Calculated properties

Compound & Symmetry & Method & Remark & Result & measured \\
\hline
laurionite-type BrHOPb & - & DFT-r2SCAN & - & convex hull distance ΔE_hull 0.0 meV/atom; atomization energy per atom 3.51 eV/atom; ρ_calc 6.55 g/cm3; formation energy with SOC -1.100 eV/atom & density 6.721 g/cm³ (rhombic (laurionite-type, bromolaurionite), single crystal, 292 K, printed as specific gravity) \\
orthorhombic H6K2Zr & Ama2, orthorhombic & DFT-r2SCAN & - & convex hull distance ΔE_hull 9 meV/atom; atomization energy per atom 2.80 eV/atom; ρ_calc 2.46 g/cm3 & - \\
ZnV3(P2O7)2 & P21/c & r²SCAN+U & - & convex hull distance ΔE_hull 71 meV/atom; ρ_calc 3.93 g/cm3 & - \\
hexagonal ErGdH2I4 & P-6m2, hexagonal & r²SCAN+rVV10 & 4f levels left out & convex hull distance ΔE_hull 1 meV/atom; ρ_calc 6.55 g/cm3; M_tot (excl. Er 4f) 0.00 μB per formula unit & - \\